Simulation summary

| Compound | Space group | Case | Functional | κL along a [W/mK] | κL,b [W/mK] | κ_lat (c axis) [W/mK] |
|---|---|---|---|---|---|---|
| tetragonal Ti3Ni4Bi4 | I-42m | absolute temperature 300 K | r2SCAN | 8.1 | 8.1 | 7.5 |